Formula & Symmetry & Theory & Strongest Raman line [cm-1] & Strongest Raman line percent of area & Strongest Raman line efficiency [×10⁻⁹ per cm per sr] & Total Raman efficiency [×10⁻⁹ per cm per sr] & Mean electronic permittivity \\
\hline
Zn5Te4S & Imm2 & r2SCAN+rVV10 and r2SCAN & 197 & 33 & 310 & 940 & 7.48 \\
AgLaCaF$_{6}$ & #143 & r²SCAN & 268 & 24 & 15 & 61 & 2.69 \\
Ba2YNbO6 & I4/m & r²SCAN & 795 & 25 & 74 & 300 & 4.44 \\
ScAlTe3 & Ama2 & r2SCAN+rVV10 and r2SCAN & 55 & 18 & 2200 & 12000 & 7.73 \\
K2NiF4-type SnBa$_{2}$O$_{4}$ & - & r²SCAN & 524 & 72 & 160 & 220 & 3.99 \\
SnAg$_{2}$BaSeS$_{3}$ & #1 & r2SCAN+rVV10 and r2SCAN & 335 & 30 & 3100 & 10000 & 6.39 \\
Al$_{2}$Sr$_{5}$F$_{16}$ & #68 & r²SCAN & 573 & 16 & 3.6 & 23 & 2.09 \\
Zn2InSbO6 & R3 & r²SCAN & 701 & 37 & 110 & 310 & 4.30 \\
SnP$_{3}$O$_{9}$ & #149 & r²SCAN & 1356 & 17 & 59 & 340 & 2.41 \\
BaZnBe$_{2}$B$_{2}$O$_{6}$F$_{2}$ & #147 & r²SCAN & 233 & 28 & 11 & 40 & 2.89 \\
InYTeS & #160 & r2SCAN+rVV10 and r2SCAN & 146 & 39 & 7400 & 19000 & 9.31 \\
SnGa$_{2}$O$_{4}$ & #40 & r²SCAN & 104 & 19 & 130 & 700 & 3.93 \\